Computed values

DFT-r2SCAN gives Y3ZnAl3Sn2 (P-62m) a unit cell volume of 199.5 Å³ and a number of formula units Z of 1.